DFT results

PBEsol run on In4GaP3As2 [R3m] finished: volume of the unit cell (hexagonal axes, 30 atoms) = 763.2 Å³, volume per atom = 25.44 Å³
GAM run on TiSb2Rh9 [P-3m1] finished: cell volume = 180.0 Å³, number of atoms in the cell = 12
LDA run on TaPd2 [I4/mmm] finished: conventional cell volume (6 atoms) = 91.03 Å³
r2SCAN run on LuHfPb [P4/nmm] finished: volume of the unit cell = 152.2 Å³, number of atoms in the cell = 6, volume per atom = 25.36 Å³
PBE run on Ge4SnSiN8 [R3m] finished: volume of the conventional unit cell (hexagonal axes) = 441.0 Å³, number of formula units Z = 3, volume per atom = 10.50 Å³
PET-OMat-S (machine-learned potential) run on Au6InSb [Pmm2] finished: unit cell volume (8 atoms) = 155.3 Å³, volume per atom = 19.41 Å³
MACE-MPA-0 (machine-learned potential) run on InGa4As2Sb3 [I-4m2] finished: volume of the conventional unit cell = 568.7 Å³, number of formula units Z = 2, volume per atom = 28.44 Å³
r2SCAN run on Hf2ZrTiO2 [C2/m] finished: unit-cell volume = 353.8 Å³, number of formula units Z = 4
PBE run on Ge5HfN8 [Pm] finished: cell volume V = 188.2 Å³, number of atoms in the cell = 14
optB88-vdW run on Sr2Zn3Ge [R-3m] finished: volume of the unit cell (hexagonal axes, Z = 3) = 397.1 Å³, volume per atom = 22.06 Å³
r2SCAN+rVV10 run on RaSnS3 [Pnma] finished: unit cell volume (20 atoms) = 512.6 Å³
SCAN run on AgAuAl2O4 [P-6m2] finished: unit-cell volume (8 atoms) = 87.58 Å³
r2SCAN+D3(BJ) run on CaInN [P4/nmm] finished: conventional cell volume = 107.7 Å³, number of formula units Z = 2, volume per atom = 17.94 Å³
LDA run on SrCl2 [R-3m] (remark: doubtful: it relaxed to a cell whose proportions differ from the given one's by over 8%) finished: conventional cell volume (hexagonal axes, Z = 6) = 491.1 Å³, volume per atom = 27.28 Å³
r2SCAN run on Sc2Ag2Cu2CdIn [P-4m2] finished: cell volume = 140.8 Å³, number of atoms in the cell = 8
r2SCAN run on MgY2HfO6 [R-3] finished: conventional cell volume (hexagonal axes) = 375.6 Å³, number of formula units Z = 3, volume per atom = 12.52 Å³